Calculated properties

formula; space group; theory; R at λ = 450 nm [%]; R at λ = 550 nm [%]; R at λ = 633 nm [%]; R at λ = 650 nm [%]
Nb2CuAs; P2_1/m, no. 11; DFT-r2SCAN; 50; 51; 53; 54